Compound, Symmetry, Case, Theory, Wavenumber below which modes carry 50% of the heat in a polycrystal with 100 nm grains [cm^-1], Wavenumber below which modes carry 90% of the heat in a polycrystal with 100 nm grains [cm^-1]
monoclinic BaAuO2, C2/m, at a temperature of 600 K, r²SCAN, 63, 349